First-principles data

SrBiNbO6 (P-31c, no. 163) was studied in DFT (r2SCAN), where its Fröhlich polaron coupling constant for holes equals 6.10 and its effective longitudinal optical phonon frequency equals 57 meV.
Within DFT (r2SCAN), NaYO2 (C2/c, no. 15) is found to have a Fröhlich polaron coupling constant for holes of 6.04 and an effective longitudinal optical phonon frequency of 66 meV.
NaScCl4 (Pbcn) was studied in r2SCAN+rVV10 and r2SCAN, where its Fröhlich polaron coupling constant for holes equals 8.28 and its effective longitudinal optical phonon frequency equals 33 meV.
Within r2SCAN+rVV10 and r2SCAN, BSe (P-3m1) is found to have a Fröhlich polaron coupling constant for holes of 0.099, a hole-polaron binding energy Eb of 6.9 meV, an effective mass of the hole polaron of 0.60 m0 and an effective longitudinal optical phonon frequency of 70 meV.